Calculated properties

r²SCAN run on Ca3Si2O7 (Ima2) finished: K_0 = 92 GPa
r²SCAN run on VYCa2O6 (P21/c, #14) finished: K_0 = 157 GPa
r²SCAN run on ordered Mg0.25Cd0.25Zn0.5S (I-4, #82) finished: K_0 = 69 GPa
MACE-MPA-0 (machine-learned potential) run on ordered Cd0.75Zn0.25Se (Cm, #8) finished: K_0 = 43 GPa